First-principles data

According to r2SCAN, Nb₃SnH₂ [Ama2] has an unscreened plasma energy of the conduction electrons of 4.11 eV, a lowest bulk plasmon energy of 19.47 eV, a fraction of incident sunlight absorbed by an opaque specimen of 42 %, a luminous transmittance T_lum for a 10 nm thin film of 15 %, a hyperbolic bandwidth of 0.00 eV and an interband ε2 averaged over 800–2500 nm of 29.

At the r2SCAN level, ScAl₇ [Fm3̄m] shows an average Sc Bader charge of 1.26 e and an average Al Bader charge of -0.18 e.

At the r2SCAN+rVV10 level, a 2D slab of Ag₂HfCl₆ [P3̄1m] (1 monolayer) shows a cleavage energy of 0.2 J/m2.

At the TASK level, Sc2Al2B3N7 [Imm2] shows a me* of 0.53 m₀.

According to vdW-DF-C09, a neutral gallium-site vacancy (6-fold site) in Y₂Pd₂Ga₃ [C2/m] (28-atom supercell, elemental reference states) (remark: doubtful: it includes the strain energy of another functional's geometry) has an energy of formation of 2.1 eV.

At the r2SCAN level, Ti₂S [Pnnm] shows a number of electrons in occupied 3d states per Ti atom of 3.1, a band center ε_3d − EF of occupied Ti states of -1.80 eV, a number of electrons in occupied 3p states per S atom of 4.5 and a band center ε_3p − EF of occupied S states of -6.09 eV.

At the r2SCAN+rVV10 level, Bi₄SnS₇ [P2₁/m] shows an in-plane effective electron mass m*e,∥ of 0.28 m₀, a m*_DOS (electrons) of 0.81 m₀, a 300 K effective density of conduction-band states NC of 1.8e+19 per cm³, a ΔE to next CB of 0.27 eV, an effective mass of holes of 0.69 m₀ and an in-plane mh* of 0.63 m₀.

At the r2SCAN level, Pb₂CdPtO₆ [Cmmm] shows a spectral reflectance R(λ) at 450 nm of 21 %, a spectral reflectance R(λ) at 550 nm of 21 %, a spectral reflectance R(λ) at 633 nm of 22 % and a spectral reflectance R(λ) at 650 nm of 22 %.

At the SCAN+rVV10 level, Ru₃Al₂Si [Cmmm] ((100) biaxial strain, ε = +1.5%) shows a volume per atom of 13 Å3/atom.

According to PBEsol, alpha-Ti (-2.4% [11̄00] uniaxial strain) has an EPC constant λ of 0.693 and a conduction-electron mean free path at 300 K of 2.433 nm. Experiment gives unstrained Ti (P63/mmc) an electron–phonon coupling constant of 0.38 (by McMillan's formula, from Tc and Debye temperature, mu* = 0.13).

According to r2SCAN, TaNi₆Cu [P6̄m2] has a volume per atom of 11 Å3/atom.

At the r2SCAN level, CaAuCd [Pnma] shows an incompressibility of 61 GPa.

According to r2SCAN, Ti₃Nb₂Al₃ [Immm] has an E_f of -0.3 eV/atom.

At the r2SCAN level, a (100)-oriented LaAg₃Au surface [P2₁/m] shows an E_surf of 0.9 J/m2.

According to r2SCAN, Cr5Rh6Ir [Immm] has a volume per atom of 14 Å3/atom.

At the vdW-DF-cx level, HfMo₂PtS₈ [C2/m] shows a near-Fermi-level density of states (DOS, window half-width ≈ 0.4 eV) of 0.506 states/eV per atom.